PBE run on cubic NaBaPt intermetallic (F-43m), (111) slab finished: specific surface energy = 0.33 J/m^2
HSE06 run on tetragonal Li5Al3Si2P2 (P4_2/nmc) finished: volume = 16.6 Å³/atom